{"compound": "Rb3TiCl2F4", "space_group": "P4/mmm", "method": "r2SCAN", "unit-cell volume [Å³]": 223.4, "number of atoms in the cell": 10}